* beta-AgVO3 (space group Cm), Ag vacancy, site 2a at 0.3 0 0.91: HSE06 (remark: further charges may be stable) transition level above valence band (0/-1) 0.47 eV, transition level below conduction band (0/-1) 2.38 eV
* La6Ti3S14 (space group P3, #143): r2SCAN energy of formation -2.18 eV per atom
* SnGe4Se5 (space group C2/m, #12): r2SCAN states at the Fermi level per eV per atom of its element (Sn 5s) 0.00, states at the Fermi level per eV per atom of its element (Sn 5p) 0.003, states at the Fermi level per eV per atom of its element (Ge 4s) 0.00, states at the Fermi level per eV per atom of its element (Ge 4p) 0.002, states at the Fermi level per eV per atom of its element (Se 4p) 0.001
* wurtzite BeSe (space group P63mc), electrons: HSE06 + spin-orbit coupling Seebeck coefficient at 300 K (doping 1e+18 per cm³) -537 μV/K, Seebeck coefficient at 300 K (doping 1e+19 per cm³) -349 μV/K, Seebeck coefficient at 300 K (doping 1e+20 per cm³) -202 μV/K, Seebeck coefficient at 300 K (doping 1e+21 per cm³) -82 μV/K
* Sb2S2Te, sheet, two layers, parallel, S over Te: r2SCAN+D3(BJ) electron affinity 4.85 eV
* amorphous Ti0.38Ba0.31Nb0.31Ox: r2SCAN+rVV10 (remark: a learned potential made the glass) harmonic heat capacity (100 K) 0.208 J/(g K), harmonic heat capacity (150 K) 0.297 J/(g K), harmonic heat capacity (200 K) 0.365 J/(g K), harmonic heat capacity (250 K) 0.415 J/(g K), harmonic heat capacity (300 K) 0.453 J/(g K), harmonic heat capacity (400 K) 0.502 J/(g K)
* Ag3Sn2Si3P6 (space group I-43m, #217), point defect V_Si, in the growth that favours it most: r2SCAN with HSE06 band edges formation energy with Fermi level at valence band top (charge -4) 2.61 eV
* KLaHf2Te2O12 (space group P-3, #147): r2SCAN energy of formation -2.47 eV per atom
* Mg3Hf2ZrN6 (space group C2/m, #12), holes: HSE06 + spin-orbit coupling Seebeck coefficient at 900 K (doping 1e+18 per cm³) 750 μV/K, Seebeck coefficient at 900 K (doping 1e+19 per cm³) 552 μV/K, Seebeck coefficient at 900 K (doping 1e+20 per cm³) 356 μV/K, Seebeck coefficient at 900 K (doping 1e+21 per cm³) 173 μV/K
* ZnPdScF7 (space group C222_1, #20): r2SCAN energy of formation -2.87 eV per atom
* ZrPdCuIn (space group F-43m, #216): r2SCAN unscreened plasma energy of free electrons 3.87 eV, lowest plasmon 13.29 eV, interband onset 0.36 eV, plasmonic quality −ε1/ε2 at 633 nm 0.04, sunlight absorbed by an opaque piece 50 %, daylight through a 10 nm film 37 %
* low quartz (silicon dioxide), Hf_Si-C_O: HSE06 (remark: C_O–Hf_Si(-1) has rearranged away from the named sites; C_O–Hf_Si(-2) has rearranged away from the named sites) transition level above valence band (-1/-2) 4.94 eV, transition level below conduction band (-1/-2) 2.85 eV
* LaIr4B4 (space group P4_2/n, #86): r2SCAN unscreened plasma energy of free electrons 2.42 eV, sunlight absorbed by an opaque piece 51 %, daylight through a 10 nm film 23 %, mean interband ε2 from 800 to 2500 nm 23
* LaMg2AuGe (space group I4mm, #107): r2SCAN states at the Fermi level 0.30 per eV per atom
* Y3SbSe (space group Pnma, #62): r2SCAN+rVV10 energy of formation -1.37 eV per atom
* Rh2Pt (space group P-3m1, #164): r2SCAN absorption of a small sphere in water (400 to 700 nm) 7.2 μm²/μm³, absorption of a small sphere in water (700 to 1350 nm) 1.4 μm²/μm³